Ni1 Rh1 (C2/m, no. 12) was studied in r2SCAN, where its mean Bader charge (Ni) equals 0.17 e and its mean Bader charge (Rh) equals -0.17 e.